First-principles data

CoSO4F [P-1] (gap: own, wavelength: 365, period: 100, width: 30, height: 150) was studied in r²SCAN+rVV10, with independent particles, where its film's refractive index n at 365 nm equals 1.88 and its film's extinction coefficient k at 365 nm equals 0.74. A self-trapped hole (STH) in ordered W0.5Mo0.5Se2 [P-6m2] was studied in r²SCAN+rVV10 (remark: no self-trapped carrier was found), where its trapping energy equals 0.00 eV. Sn2AgLi2 [I4_1/amd] was studied in r²SCAN+SOC (remark: The undoped crystal's own electrons and holes change the coefficient by 10 μV/K or more up to 10²¹ per cm³ at 300 K, up to 10²¹ at 600 K and up to 10²¹ at 900 K, and the second set's often at heavier doping and lower temperature too. Those values hang on the overlap, and on giving electrons and holes the same relaxation time. r2SCAN can close a real gap), where its undoped Seebeck coefficient (600 K) equals 10 μV/K and its undoped Seebeck coefficient (900 K) equals 14 μV/K. Within r²SCAN+rVV10, LaLiCsCl5 [C2/c] is found to have a field gradient Vzz (Cs) of 8.24 ×10²¹ V/m², a field gradient's asymmetry (Cs) of 0.09, a quadrupole coupling size (Cs) of 0.683 MHz, a highest NQR line (Cs) of 0.146 MHz, a field gradient Vzz (Li) of -0.036 ×10²¹ V/m² and a field gradient's asymmetry (Li) of 0.80.